First-principles data

## amorphous GaMgO<sub>x</sub> (Ga:Mg = 87:13)
r2SCAN with HSE06's shift results
remark: a learned potential made the glass
n at 633 nm: 1.870

## amorphous Si<sub>3</sub>C (2.482 g/cc)
r2SCAN with HSE06's shift results
remark: a learned potential made the glass; this method failed a lab check: refractive index
n at 633 nm: 3.571

## amorphous Zn50Hf30Ga20 oxide
r2SCAN with HSE06's shift results
remark: a learned potential made the glass
n at 633 nm: 1.989

## amorphous Si64N36 at 2.362 g/cm³
r2SCAN with HSE06's shift results
remark: a learned potential made the glass; this method failed a lab check: refractive index
n at 633 nm: 3.153

## amorphous silicon-carbon-nitrogen (45 at.% Si, 25 at.% C and 30 at.% N, 2.381 g/cc)
r2SCAN with HSE06's shift results
remark: a learned potential made the glass; this method failed a lab check: refractive index
n at 633 nm: 2.264

## amorphous Zn<sub>0.72</sub>Hf<sub>0.28</sub>O<sub>x</sub>
r2SCAN with HSE06's shift results
remark: a learned potential made the glass
n at 633 nm: 2.024

## amorphous Zn<sub>0.58</sub>Ga<sub>0.42</sub>O<sub>x</sub>
r2SCAN with HSE06's shift results
remark: a learned potential made the glass
n at 633 nm: 1.960